Calculations on CsNaLaF5 (C2/c, monoclinic) with r²SCAN yield a hole effective mass at 8° from the normal to the bc plane of 3.6 mₑ.

Calculations on AuNb(PO4)2 (C2/m, monoclinic) with r²SCAN yield a hole mass 16° off [101] of 7.7 mₑ, a hole mass along the b-axis of 10 mₑ and a hole mass 19° off [10−1] of 12 mₑ.

With r²SCAN, we obtain for LiCaPaF8 (I-4) an in-plane (ab) hole effective mass of 18 mₑ and a m*h,∥c of 7.3 mₑ.

With r2SCAN+U, we obtain for Rb2NaFeO3 (Cmme, orthorhombic) a hole effective mass along the a axis of 27 mₑ, a m*h,∥c of 27 mₑ and a hole mass along the b-axis of 29 mₑ.